Calculated properties

r2SCAN gives ScRbS$_2$ in R$\bar{3}$m, no. 166 a rms displacement along one axis at 298 K (Rb) of 0.119 Å, a rms displacement along one axis at 298 K (Sc) of 0.088 Å and a rms displacement along one axis at 298 K (S) of 0.089 Å.

r2SCAN predicts that W$_2$V$_2$Nb in R$\bar{3}$m, no. 166 has a unscreened plasma energy of free electrons of 5.63 eV, a lowest plasmon of 15.31 eV, a plasmonic quality −ε1/ε2 at 633 nm of 0.08, a sunlight absorbed by an opaque piece of 35 %, a daylight through a 10 nm film of 17 % and a width of hyperbolic range of 0.00 eV.

r2SCAN+U+rVV10 gives MnGa2I2Cl6 in C2/m a quadrupole coupling size (Ga) of 20.2 MHz, a highest NQR line (Ga) of 10.4 MHz, a field gradient Vzz (I) of 74.6 ×10²¹ V/m², a field gradient's asymmetry (I) of 0.05, a quadrupole coupling size (I) of 1240 MHz and a highest NQR line (I) of 372 MHz.

r2SCAN gives Sr2CuReO6 in C2/m a hole mass (at 2° from the normal to the bc plane) of 0.64 m_e, a hole mass (at 2° from c) of 1.7 m_e and a hole mass (along b) of 1.8 m_e.

rVV10 predicts that AlAsSiSe in P3m1, no. 156 has a lowest optical phonon at the zone centre (negative if imaginary) of 67.13 cm⁻¹.

r2SCAN gives BaHgO2 in R-3m a mean Bader charge (Ba) of 1.60 e, a mean Bader charge (Hg) of 0.75 e and a mean Bader charge (O) of -1.18 e.

r2SCAN predicts that W$_2$AgYO$_8$ in C2/m, no. 12 has an electrons per atom (filled shells, O 2p) of 4.8 and a band centre from the valence band top (filled shells, O 2p) of -2.94 eV.

r2SCAN gives γ2-Zn$_3$Au a shear modulus of 29.4 GPa, a Young's modulus of 81.4 GPa, a Poisson ratio of 0.38, a density of 10.8 g/cm³, a hydrostatic bulk modulus of 117 GPa and a universal anisotropy index of 0.93.

r2SCAN gives the 193Ir Mössbauer spectrum of LaIrAl2 in R-3m an isomer shift against Ir metal (Ir) of 0.79 mm/s.

r2SCAN+rVV10 predicts that C$_3$H$_6$N$_2$O$_2$S in P2$_1$/c, no. 14 has an electron mass (at 22° from c) of 2.0 m_e, an electron mass (along b) of 2.7 m_e and an electron mass (at 22° from the normal to the bc plane) of 5.2 m_e.

r2SCAN gives Ca$_3$TeO$_6$ in R$\bar{3}$, no. 148 a volume of 14.1 Å³/atom.

r2SCAN gives the (010) surface of Sc3Fe2Si3 in Cmcm (ending in 2 Sc over 2 Si) a moment within spheres of topmost atoms (Fe) of 1.77 μB.